{"compound": "hexagonal close-packed titanium", "method": "revPBE", "remark": "doubtful", "mean carrier speed at the Fermi energy [10⁵ m/s]": 2.506}
{"compound": "IrCuAl2", "space_group": "P-6m2", "method": "DFT-PBEsol", "remark": "doubtful", "mean carrier speed at the Fermi energy [10⁵ m/s]": 4.810}